According to SevenNet-l3i5+D3(BJ) (machine-learned potential), InSbSeTe2 [R-3m] (remark: without LO-TO splitting) has a top optical phonon of 173 cm⁻¹.

According to DFT (PBEsol), TlSbF4 [C2] (remark: without LO-TO splitting) has a top optical phonon of 475 cm⁻¹.

According to HSE06 hybrid DFT, Al4Cu5Ta [P4/mmm] (lattice parameters set to TaRu5Al4 values) (remark: without LO-TO splitting) has a top optical phonon of 325 cm⁻¹.

According to DFT (PBEsol), fluorite-type In2Pt (ε_biax = +2.4% in the (111) plane) (remark: without LO-TO splitting) has a top optical phonon of 140 cm⁻¹.

At the r2SCAN meta-GGA level, AlGa2B2P5 [Cm] (lattice parameters set to Ga2AlB2As5 values) (remark: without LO-TO splitting) shows a top optical phonon of 606 cm⁻¹.

At the r2SCAN+rVV10 level, Al2Ba3P4 [C2/c] (remark: without LO-TO splitting) shows a top optical phonon of 397 cm⁻¹.

At the MACE-MPA-0 (machine-learned potential) level, HgPbTe2 [C2/m] (remark: without LO-TO splitting) shows a top optical phonon of 93 cm⁻¹.

At the BEEF-vdW level, ZrGeSi4N8 [I-4] (remark: without LO-TO splitting) shows a top optical phonon of 915 cm⁻¹.

According to DFT (PBEsol), In2Ba3O6 [I4/mmm] (remark: without LO-TO splitting) has a top optical phonon of 561 cm⁻¹.

According to DFT (PBEsol), InSc2N [P63/mmc] (remark: without LO-TO splitting) has a top optical phonon of 470 cm⁻¹.

According to DFT (PBEsol), Al3Ir2 [P-3m1] (remark: without LO-TO splitting) has a top optical phonon of 371 cm⁻¹.

At the r2SCAN meta-GGA level, Mn3ZnC [Pm-3m] (remark: without LO-TO splitting) shows a top optical phonon of 663 cm⁻¹.

At the r2SCAN meta-GGA level, olivine-type MgCaGeO4 (remark: without LO-TO splitting) shows a top optical phonon of 779 cm⁻¹.

According to r2SCAN meta-GGA, RhV [Pm-3m] (remark: without LO-TO splitting) has a top optical phonon of 183 cm⁻¹.

At the PET-OMat-S (machine-learned potential) level, NbSc2SiO7 [Cm] (lattice parameters set to Sc2NbVO7 values) (remark: without LO-TO splitting) shows a top optical phonon of 927 cm⁻¹.

At the PBEsol+U level, pyrochlore Mn2Hg2SF6 (remark: has imaginary modes; without LO-TO splitting) shows a top optical phonon of 426 cm⁻¹.